First-principles data

According to DFT-r2SCAN, silver bismuth tungsten oxide (AgBiW2O8) (I-4, #82) has an elastic stiffness constant C11 of 140 GPa, an elastic stiffness constant C12 of 80.9 GPa, an elastic stiffness constant C13 of 63.6 GPa, an elastic stiffness constant C33 of 122 GPa, an elastic stiffness constant C44 of 22.3 GPa and an elastic stiffness constant C66 of 38.4 GPa.